When Ti4WPd3 [P4/mmm] is calculated with DFT (r2SCAN), the T_N is 149 K, the mean-field ordering temperature is 262 K, the paramagnetic Curie–Weiss temperature is 201 K and the bandwidth of the spin-wave dispersion is 305 meV.